Simulation summary

We ran MACE-MPA-0 (machine-learned potential) on Sc5CN4 (space group I4/m) and found that its unit-cell volume is 237.7 Å³ and its number of atoms in the cell is 20.

We ran r²SCAN+D3(BJ) on V2Sn intermetallic (space group I4/mmm) and found that its unit-cell volume is 92.29 Å³ and its number of atoms in the cell is 6.

When Mg2CdZn2S5 (space group I-4m2) is calculated with r²SCAN, the unit-cell volume is 436.8 Å³ and the number of formula units Z is 2.

We ran r²SCAN on hafnium carbide (HfC12) (space group Fm-3m) and found that its unit-cell volume (Z = 4) is 368.6 Å³ and its volume per atom is 7.088 Å³.

When C54-TiSi2 is calculated with PET-OMAD-S (machine-learned potential), the unit-cell volume (24 atoms) is 330.9 Å³.

When Sc3HfPt4PbBi3 (space group P-43m) is calculated with r²SCAN, the unit-cell volume (12 atoms) is 272.0 Å³ and the volume per atom is 22.67 Å³.

We ran SevenNet-0 (machine-learned potential) on TaSi2CGe2 (space group P3m1) and found that its unit-cell volume is 93.20 Å³ and its number of atoms in the cell is 6.

When MoRu2 intermetallic (space group P-6m2) is calculated with GGA-PBEsol, the unit-cell volume (Z = 2) is 83.84 Å³.

We ran GGA-PBEsol on chromium vanadium oxide (CrVO3) (space group R3c) (remark: doubtful: two programs disagree under PBEsol) and found that its unit-cell volume (hexagonal axes, Z = 6) is 291.6 Å³.

We ran PET-OMat-S (machine-learned potential) on barium strontium ruthenium oxide (BaSrRuO4) (space group I4mm) and found that its unit-cell volume (14 atoms) is 208.6 Å³ and its volume per atom is 14.90 Å³.

When La4CuSb4 (space group P-43m) is calculated with r²SCAN, the unit-cell volume is 286.7 Å³, the number of atoms in the cell is 9 and the volume per atom is 31.86 Å³.

When yuanjiangite (AuSn) is calculated with GGA-PBEsol, the unit-cell volume is 90.06 Å³ and the number of atoms in the cell is 4.

When Ga3AlP2As2 (space group Cm) is calculated with GGA-PBE, the unit-cell volume is 356.0 Å³ and the number of formula units Z is 2.

We ran GGA-PBEsol on copper antimonide (Cu5Sb) (space group C2/m) and found that its unit-cell volume (Z = 2) is 157.6 Å³.

We ran PET-OMAD-S (machine-learned potential) on PdAu3Zn4 intermetallic (space group P4/mmm) and found that its unit-cell volume (Z = 1) is 119.0 Å³ and its volume per atom is 14.87 Å³.

When lithium silver aluminum telluride (LiAg2Al3Te6) (space group P31m) is calculated with HSE, the unit-cell volume is 321.1 Å³ and the number of formula units Z is 1.